Compound	Symmetry	Case	Theory	Result
Cs2SiSe4	C2/m	conduction electrons	HSE06 with spin–orbit coupling	highest power factor over relaxation time (300 K) 5.8 ×10¹⁰ W/(m K² s); highest power factor over relaxation time (600 K) 8.0 ×10¹⁰ W/(m K² s); highest power factor over relaxation time (900 K) 7.5 ×10¹⁰ W/(m K² s)
Ag2CdSnS4	I-42m	Sb on Sn's site	r²SCAN+rVV10 with HSE06 band edges	emission width at 300 K (hole capture at charge 0) 0.32 eV